Computed values

With DFT-r2SCAN, we obtain for TiFeNi2 (space group P4/mmm) an average Bader volume of Ti of 9.1 Å3, an average Bader volume of Fe of 12.2 Å3 and an average Bader volume of Ni of 12.9 Å3. Calculations on C12H12NaO12Yb (space group C222_1) with r²SCAN+rVV10 shifted to the HSE06 gap yield a long-wavelength limit of the optical refractive index n∞ of 1.60, a high-frequency dielectric constant ε∞ of 2.56, a n(589 nm) of 1.62, a static electronic birefringence of 0.158, a Δn at 589 nm of 0.172 and an Abbe number (νd) of 48. Calculations on Li3Hg2Tl (space group P4/mmm) with DFT-r2SCAN yield an ε″ (interband, 0.5 eV) of 54, an ε″ (interband, 0.75 eV) of 30, an ε″ (interband, 1 eV) of 37, an ε″ (interband, 1.25 eV) of 28, an ε″ (interband, 1.5 eV) of 13 and an ε″ (interband, 2 eV) of 9.6. With DFT-r2SCAN, we obtain for ScHfP2 (space group R-3m) a calculated band gap including spin-orbit coupling of 0.00 eV. Calculations on Sr3Te2S (space group I4/mmm) with r²SCAN+rVV10 yield a distance to the convex hull of 64 meV atom⁻¹, an energy of cohesion of 4.45 eV per atom, a mass density of 4.49 g/cc and a SOC-corrected formation energy of -2.121 eV per atom. Calculations on the (100) surface of Fe(SeO3)F (space group P21/c) (ending in O over Se) with r²SCAN+U yield an occupied surface-state energy relative to the VBM of 0.62 eV and an azimuthally averaged tensile surface stress of 0.3 N/m. Calculations on Sr5Sn3 (space group I4/mcm) with DFT-r2SCAN yield a 11 component of the elastic stiffness tensor in Voigt notation of 59.9 GPa, a 12 component of the elastic stiffness tensor in Voigt notation of 17.8 GPa, a 13 component of the elastic stiffness tensor in Voigt notation of 17.4 GPa, a 33 component of the elastic stiffness tensor in Voigt notation of 39.8 GPa, a 44 component of the elastic stiffness tensor in Voigt notation of 20.5 GPa and a 66 component of the elastic stiffness tensor in Voigt notation of 30.4 GPa. Calculations on Hf5AlSn2 (space group I4/mcm) with DFT-r2SCAN yield an EFG tensor eigenvalue Vzz for Al of 1.37 ×10²¹ V/m², an EFG asymmetry parameter η at the Al site of 0.00, a magnitude of e²qQ/h at the Al site of 4.86 MHz, a highest nuclear quadrupole resonance frequency of aluminum of 1.46 MHz, an EFG tensor eigenvalue Vzz for Sn of 12.2 ×10²¹ V/m² and an EFG asymmetry parameter η at the Sn site of 0.92. Calculations on Ba8As3PBr4 (space group R-3m) with r²SCAN+rVV10 yield an EFG tensor eigenvalue Vzz for As of 3.24 ×10²¹ V/m², an EFG asymmetry parameter η at the As site of 0.10, a magnitude of e²qQ/h at the As site of 24.3 MHz, a highest nuclear quadrupole resonance frequency of arsenic of 12.2 MHz, an EFG tensor eigenvalue Vzz for P of 1.31 ×10²¹ V/m² and an EFG asymmetry parameter η at the P site of 0.00. Calculations on GaAs covered by a-La0.6Ta0.4O1.9 with DFT-r2SCAN (remark: a learned potential made the glass; this method failed its lab check) yield a ρ (insulator) of 6.863 g/cc and an optical permittivity of the dielectric of 4.043. With DFT (LDA), we obtain for V3Al2C (space group P4132) (remark: doubtful: it includes the strain energy of another functional's geometry) a formation enthalpy of -0.41 eV per atom. Calculations on Rb2Pb2AsP (space group R3m) (same cell size and shape as Cs2Pb2AsP) with DFT-PBEsol yield a directionally averaged hole effective mass (harmonic mean) of 0.447 m_e. Calculations on CoPdAgIn (space group Pmmm) with MACE-MPA-0 (machine-learned potential) yield a lowest Γ-point phonon frequency excluding acoustic modes (imaginary reported as negative) of 73.52 cm-1. Calculations on a Li-on-Cd substitution in AgCdAlTe3 (space group Cm) (optimal growth conditions for forming the defect) with r²SCAN+rVV10 with HSE06 band edges (remark: further charges may be stable) yield a formation energy ΔEf with the Fermi level at the center of the bandgap of -0.12 eV. Calculations on V6Mo (space group R-3) (+3% biaxial strain in the (0001) plane, other dimensions held) with DFT-PBEsol yield a lowest Γ-point phonon frequency excluding acoustic modes (imaginary reported as negative) of 145.0 cm-1. With DFT-PBEsol, we obtain for a (11-20) slab of Pb3SnO6 (space group R-3) (5.9 Å thick film) a surface ionization potential of 5.01 eV. Calculations on hole carriers in D024 HfPd3 (space group P6_3/mmc) with r²SCAN + SOC (remark: The undoped crystal's own electrons and holes change the coefficient by 10 μV/K or more up to 10²¹ per cm³ at 300 K, up to 10²¹ at 600 K and up to 10²¹ at 900 K, and the second set's often at heavier doping and lower temperature too. Those values hang on the overlap, and on giving electrons and holes the same relaxation time. HSE06 gives these bands no gap) yield a Seebeck coefficient at room temperature and a carrier concentration of 1e+18 cm⁻³ of 2 μV K⁻¹, a Seebeck coefficient at room temperature and a carrier concentration of 1e+19 cm⁻³ of 2 μV K⁻¹, a Seebeck coefficient at room temperature and a carrier concentration of 1e+20 cm⁻³ of 2 μV K⁻¹ and a Seebeck coefficient at room temperature and a carrier concentration of 1e+21 cm⁻³ of 2 μV K⁻¹. With DFT-HSE06, we obtain for Al3PAsSb (space group C222) a lattice parameter a of 5.772 Å, a cell length b of 17.31 Å and a unit cell dimension c of 5.773 Å. Calculations on Sr2SeS (space group P4/mmm) with r²SCAN+rVV10 yield a B/G ratio of 1.51, a compressional wave velocity of 4.79 km/s, a shear wave velocity of 2.84 km/s, an average speed of sound of 3.15 km/s, a Debye temperature θD of 306 K and a glass limit of κ_lat of 0.62 W/(m K). With DFT-r2SCAN, we obtain for Sr2AgO2I (space group R-3m) a calculated minimum vertical band gap of 3.246 eV. With r²SCAN+rVV10, we obtain for CaTeS2Br (space group P21/m) a density of states at the Fermi level with spin-orbit coupling of 0.08 per eV per atom. With DFT-r2SCAN, we obtain for La2LuSi2 (space group P4/mbm) a L* value of 76, a CIE a* of -4, a b* (CIELAB color) of 5 and a colour coordinate C* (CIELAB) of 6. Calculations on Cu2MgGaS4 (space group I-42m) with DFT-r2SCAN yield a copper 3d occupation number per atom of 9.6, a centre of gravity of the occupied Cu 3d states with respect to the Fermi energy of -1.98 eV, a gallium 4s occupation number per atom of 1.0, a centre of gravity of the occupied Ga 4s states with respect to the Fermi energy of -8.30 eV, a gallium 4p occupation number per atom of 1.7 and a sulfur 3p occupation number per atom of 4.9. Calculations on Cu3(AsO4)2 (space group P-1) (300 K) with DFT-r2SCAN yield a size of cubic forces relative to harmonic forces in per cent for classical thermal motion of 17, a four-phonon scattering as a percentage of all scattering of heat-carrying phonons of 13 and a percentage contribution of tunneling to thermal conductivity of 4.